Within a hydrogen-like model (on r²SCAN+rVV10's band mass), interstitial H in KInO2 (R-3m) (remark: a hydrogen-like estimate) is found to have an interstitial hydrogen's donor level below the conduction-band bottom, by HSE06 of 0.05 eV and a defect's deepest level by HSE06, from the nearer band edge of 0.05 eV.